We ran DFT (r2SCAN) on Ta8AlGaGe2 (P422) and found that its cell volume V (12 atoms) is 201.4 Å³.
When 3R-LaCuO2 is calculated with DFT (r2SCAN), the conventional cell volume (hexagonal axes) is 217.0 Å³, the number of formula units Z is 3 and the volume per atom is 18.08 Å³.
When Zr4In3 (P6/mmm) is calculated with DFT (r2SCAN), the unit cell volume (Z = 1) is 155.2 Å³.
We ran PET-OMat-S (machine-learned potential) on In3Al2Sb2As3 (Imm2) and found that its unit cell volume is 591.8 Å³, its number of atoms in the cell is 20 and its volume per atom is 29.59 Å³.
We ran r2SCAN+U on CaVO3 (P-1) and found that its cell volume (Z = 2) is 107.8 Å³ and its volume per atom is 10.78 Å³.
We ran DFT (LDA) on Al3BN2P2 (P-4m2) and found that its unit cell volume (Z = 1) is 100.2 Å³.
We ran PET-OMat-S (machine-learned potential) on Sc5Sb4Se (I4/m) and found that its conventional cell volume is 491.5 Å³, its number of formula units Z is 2 and its volume per atom is 24.58 Å³.
When KYZnCl6 (P312) is calculated with DFT (r2SCAN), the unit-cell volume is 260.3 Å³ and the number of atoms in the cell is 9.
When iron palladium (FePd) (C2/m) is calculated with PET-OMat-S (machine-learned potential), the unit cell volume (Z = 4) is 111.0 Å³.
We ran r2SCAN+U on LaPuO5 (C2/c) and found that its unit cell volume (Z = 4) is 471.0 Å³.
When Hg2Zn2SeTe3 (P-4m2) is calculated with DFT-PBEsol, the conventional cell volume (8 atoms) is 237.0 Å³.
When Ag4BrCl3 (Pm-3m) is calculated with DFT (r2SCAN), the cell volume is 176.6 Å³, the number of formula units Z is 1 and the volume per atom is 22.08 Å³.